| Compound | Symmetry | Case | Functional | Remark | Result |
|---|---|---|---|---|---|
| ZrIBr | P31m, trigonal | gap: HSE06, wavelength: 589, thickness: 500 | r²SCAN with independent particles and HSE06's gap, where absorption reaches 1 per μm | by direct transitions alone, 0.14 eV above the indirect gap | E(α = 1 μm⁻¹) 1.23 eV |
| ordered InAs0.25P0.75 | Amm2, orthorhombic | - | an independent-particle absorption spectrum (r²SCAN+rVV10, shifted to HSE06's gap) | - | E(α = 1 μm⁻¹) 1.17 eV; static birefringence Δn (IPA) 0.002; difference in optical absorption threshold between polarizations 0.04 eV; zero-frequency IPA refractive index n(0) 3.11; ε_∞ (IPA) 9.68; theoretical maximum solar cell efficiency for a film 50 nm thick 12.0 % |